r2SCAN meta-GGA gives Al₃NiTa₂ (#194) (at 20 GPa) a near-Fermi-level density of states (DOS, window half-width ≈ 0.4 eV) of 0.365 states/eV per atom.
SCAN+rVV10 gives the point defect Ge_Al in ordered Mg₃Ga₀.₅Al₀.₅ (#123) (1 in 4) a near-Fermi-level density of states (DOS, window half-width ≈ 0.4 eV) of 0.385 states/eV per atom.
revTPSS gives IrMoSi (#62) a near-Fermi-level density of states (DOS, window half-width ≈ 0.4 eV) of 0.698 states/eV per atom.
vdW-DF-cx gives Bi₂In₈Ag (#12) (-2.4% biaxial strain in the (100) plane) a near-Fermi-level density of states (DOS, window half-width ≈ 0.4 eV) of 0.453 states/eV per atom.